Computed values

Task: estimate the PBE+U result for Mn2NbO7Ta (Cmc2_1).
Answer: cell volume V (44 atoms) 564.1 Å³ and volume per atom 12.82 Å³

Task: estimate the DFT (r2SCAN) result for Ge2Hf2Nb (P4/mbm).
Answer: unit cell volume (Z = 2) 180.0 Å³

Q: What does r2SCAN+U give for Ge2O7V2 (C2/c)?
A: The unit-cell volume is 560.6 Å³ and the number of formula units Z is 4.

Task: estimate the DFT (r2SCAN) result for HgZnS2 (R3m).
Answer: volume of the unit cell (hexagonal axes) 271.2 Å³, number of formula units Z 3 and volume per atom 22.60 Å³

Q: What does rSCAN give for TiW (P4/nmm)?
A: The cell volume V (Z = 2) is 64.73 Å³.

Task: estimate the DFT (r2SCAN) result for Al7As8Cu (F-43m).
Answer: conventional cell volume 1444 Å³ and number of formula units Z 4

Q: What does DFT (PBEsol) give for Ba2CaFeSe6 (C2/m)?
A: The conventional cell volume (20 atoms) is 543.8 Å³.

Q: What does DFT (r2SCAN) give for C3OsW4 (R-3m)?
A: The volume of the conventional unit cell (hexagonal axes, Z = 6) is 558.2 Å³.

Q: What does r2SCAN+D4 give for GeO6Sb2 (P312)?
A: The volume of the conventional unit cell (9 atoms) is 110.2 Å³ and the volume per atom is 12.25 Å³.

Task: estimate the r2SCAN+rVV10 result for InRbSeTe (R3m).
Answer: unit cell volume (hexagonal axes, 12 atoms) 382.1 Å³

Q: What does r2SCAN+D3(BJ)-ATM give for Ti3Zn (Pm-3n)?
A: The unit cell volume (8 atoms) is 125.9 Å³.

Task: estimate the r2SCAN+rVV10 result for BCsPbSe3 (P6_3/mmc).
Answer: cell volume V (12 atoms) 373.2 Å³

Q: What does DFT (r2SCAN) give for Co2NiS4Si (I-42m)?
A: The volume of the conventional unit cell is 273.0 Å³, the number of atoms in the cell is 16 and the volume per atom is 17.06 Å³.

Q: What does DFT (r2SCAN) give for AsP2Ru3Ti3 (P3)?
A: The unit-cell volume is 253.6 Å³ and the number of atoms in the cell is 18.

Task: estimate the DFT (PBE) result for KBa3CuO4 (I4mm).
Answer: unit-cell volume 378.5 Å³ and number of atoms in the cell 18

Q: What does DFT (PBEsol) give for HgIn3Pd4 (P4/mmm)?
A: The cell volume V (Z = 1) is 136.7 Å³ and the volume per atom is 17.09 Å³.